At the DFT (r2SCAN) level, Mg2PdPt (I4/mmm) shows a magnetic moment of 0.00 μB/formula unit.
At the SOGGA level, orthorhombic FeSiO3 (No. 51) (remark: another spin order may be lower) shows a net magnetic moment of 4.0 μB per formula unit.